DFT results

- trigonal vanadium sulfide V5S6 (P-31c, no. 163): r²SCAN EFG tensor eigenvalue V_zz for S -3.19 ×10²¹ V/m², asymmetry parameter η of the S EFG tensor 0.25, S NQCC (absolute value) 5.35 MHz, highest pure quadrupole resonance frequency of sulfur 2.70 MHz
- CaCd2 (P63/mmc): r²SCAN EFG tensor eigenvalue V_zz for Ca 0.51 ×10²¹ V/m², asymmetry parameter η of the Ca EFG tensor 0.00, Ca NQCC (absolute value) 0.506 MHz, highest pure quadrupole resonance frequency of calcium 0.108 MHz
- orthorhombic intermetallic ScRuPdZn (Pmmm, no. 47): r²SCAN EFG tensor eigenvalue V_zz for Sc 1.53 ×10²¹ V/m², asymmetry parameter η of the Sc EFG tensor 0.75, Sc NQCC (absolute value) 8.16 MHz, highest pure quadrupole resonance frequency of scandium 1.64 MHz, EFG tensor eigenvalue V_zz for Ru 5.91 ×10²¹ V/m², asymmetry parameter η of the Ru EFG tensor 0.91
- La3Co4Ga2 (C2/m): r²SCAN EFG tensor eigenvalue V_zz for Ga 8.70 ×10²¹ V/m², asymmetry parameter η of the Ga EFG tensor 0.33, Ga NQCC (absolute value) 36.0 MHz, highest pure quadrupole resonance frequency of gallium 18.3 MHz
- tetragonal intermetallic MoMnRh6 (P4/mmm, no. 123): r²SCAN EFG tensor eigenvalue V_zz for Mo -2.19 ×10²¹ V/m², asymmetry parameter η of the Mo EFG tensor 0.00, Mo NQCC (absolute value) 1.16 MHz, highest pure quadrupole resonance frequency of molybdenum 0.349 MHz, EFG tensor eigenvalue V_zz for Mn -0.19 ×10²¹ V/m², asymmetry parameter η of the Mn EFG tensor 0.00
- orthorhombic C2H7N4NaO2 (Pnma, no. 62): r²SCAN+rVV10 EFG tensor eigenvalue V_zz for Na -0.47 ×10²¹ V/m², asymmetry parameter η of the Na EFG tensor 0.56, Na NQCC (absolute value) 1.18 MHz, highest pure quadrupole resonance frequency of sodium 0.618 MHz, EFG tensor eigenvalue V_zz for O -13.6 ×10²¹ V/m², asymmetry parameter η of the O EFG tensor 0.83
- Cu2CdSnTe3Se (Cm): r²SCAN+rVV10 EFG tensor eigenvalue V_zz for Cu -0.88 ×10²¹ V/m², asymmetry parameter η of the Cu EFG tensor 0.35, Cu NQCC (absolute value) 4.68 MHz, highest pure quadrupole resonance frequency of copper 2.39 MHz, EFG tensor eigenvalue V_zz for Cd -0.71 ×10²¹ V/m², asymmetry parameter η of the Cd EFG tensor 0.12
- BaCoOsO6 (P312): r²SCAN+U EFG tensor eigenvalue V_zz for Ba -7.20 ×10²¹ V/m², asymmetry parameter η of the Ba EFG tensor 0.01, Ba NQCC (absolute value) 41.1 MHz, highest pure quadrupole resonance frequency of barium 20.5 MHz, EFG tensor eigenvalue V_zz for Co 2.41 ×10²¹ V/m²